DFT results

Calculations on TaNb2W3 [P4/mmm] with HSE06 yield a unit cell volume of 100.4 Å³ and a number of formula units Z of 1.
Calculations on Al4SbAs2P [P-42m] with PBE yield a unit cell volume of 195.1 Å³ and a number of formula units Z of 1.
With MACE-MPA-0 (machine-learned potential), we obtain for Zr2ZnAl [P4/mmm] a unit cell volume of 76.06 Å³ and a number of atoms in the cell of 4.
Calculations on BaZn2O3 [Immm] with HSEsol yield a unit cell volume of 154.4 Å³, a number of formula units Z of 2 and a volume per atom of 12.87 Å³.
Calculations on Ag4Zn2Si2Se3S5 [P1] with PET-OMAD-S (machine-learned potential) yield a unit cell volume of 342.5 Å³ and a number of formula units Z of 1.
Calculations on ScYN2 [P-3m1] with PET-OMAD-S (machine-learned potential) yield a unit cell volume (Z = 3) of 152.3 Å³.
Calculations on Nb3PtO8 [Cm] with r²SCAN yield a unit cell volume of 335.1 Å³ and a number of formula units Z of 2.
Calculations on CoNi5Cu4 [P4/mmm] with r²SCAN yield a unit cell volume of 108.5 Å³ and a number of formula units Z of 1.
Calculations on TbNiSi2 [Cmcm] with r²SCAN yield a unit cell volume of 258.7 Å³ and a number of formula units Z of 4.
With RPBE, we obtain for aragonite CaCO3 [Pnma] a unit cell volume (Z = 4) of 247.2 Å³.
With r²SCAN, we obtain for In4Ni4BiSb3 [P-43m] a unit cell volume (12 atoms) of 245.5 Å³.
Calculations on Sn2Ge3Se6 [C2] with PET-MAD-S 1.6 (machine-learned potential) yield a unit cell volume (22 atoms) of 564.4 Å³.